trigonal AgAl3Ni (space group P3m1); r²SCAN; unit cell volume (5 atoms): 77.01 Å³
trigonal Li2Zn3 (space group P-3m1); r²SCAN; conventional cell volume (Z = 1): 78.56 Å³; volume per atom: 15.71 Å³
orthorhombic zinc germanate (space group Pnma); HSE06; cell volume V (Z = 4): 374.9 Å³
rhombohedral Al3NiTa2 (space group R-3m); mBEEF; unit cell volume (hexagonal axes): 258.2 Å³; number of atoms in the cell: 18; volume per atom: 14.35 Å³
orthorhombic CdCu2Se6 (space group Pnnm); r²SCAN; volume of the unit cell: 386.3 Å³; number of atoms in the cell: 18; volume per atom: 21.46 Å³
rhombohedral sodium bismuth sulfide (space group R-3m); MACE-MPA-0 (machine-learned potential); unit cell volume (hexagonal axes, 12 atoms): 293.9 Å³
CuIn (space group P-6m2); r²SCAN; cell volume (2 atoms): 35.16 Å³
FeSi-type ruthenium monosilicide; PET-OMAD-S (machine-learned potential); unit cell volume (8 atoms): 103.0 Å³
hexagonal C3Ga5N (space group P63mc); r²SCAN; unit cell volume (Z = 2): 219.2 Å³; volume per atom: 12.18 Å³
tetragonal Ba3GaO5 (space group I4/mcm); r²SCAN; volume of the unit cell: 620.3 Å³; number of formula units Z: 4
cubic AuNi7 (space group Fm-3m); PBEsol; volume of the conventional unit cell: 361.1 Å³; number of atoms in the cell: 32
monoclinic Ge2MoSi2W (space group C2/m); PET-MAD-S 1.6 (machine-learned potential); conventional cell volume (12 atoms): 169.7 Å³
trigonal MoReS6Ti (space group P3m1); r2SCAN+rVV10; unit-cell volume: 163.7 Å³; number of formula units Z: 1
epsilon-Cu3Sn (space group Pmmn); r²SCAN; cell volume V: 112.2 Å³; number of atoms in the cell: 8
orthorhombic AsGaIn3P3 (space group Pmm2); PBEsol; volume of the conventional unit cell: 196.8 Å³; number of formula units Z: 1
cubic LAO (space group Pm-3m); LDA; cell volume V: 52.51 Å³; number of atoms in the cell: 5; volume per atom: 10.50 Å³
trigonal SiSn4 (space group P3); r²SCAN; unit cell volume: 2236 Å³; number of formula units Z: 14; volume per atom: 31.94 Å³
trigonal CdSeTe2Zn2 (space group P3m1); PBEsol+D3; unit cell volume: 162.4 Å³; number of formula units Z: 1
trigonal PRbSe3 (space group P3121); r2SCAN+rVV10; cell volume V: 894.6 Å³; number of formula units Z: 6
TlVO3 (space group Pbcm); HSE06; unit cell volume: 351.8 Å³; number of formula units Z: 4
hexagonal KS8V4 (space group P-6m2); r²SCAN; unit-cell volume (Z = 1): 294.8 Å³
rhombohedral F2Pb3S2 (space group R-3m); r2SCAN+rVV10; unit cell volume (hexagonal axes, 21 atoms): 469.6 Å³
full-Heusler HfInPd2; revTPSS; unit cell volume: 274.6 Å³; number of formula units Z: 4; volume per atom: 17.16 Å³
ScGa3O3 (space group C2/m); r²SCAN; unit cell volume (140 atoms): 1992 Å³; volume per atom: 14.23 Å³